r²SCAN+rVV10 predicts that ScPS4 (C2/m, monoclinic) has a volume of 22.6 Å³ per atom.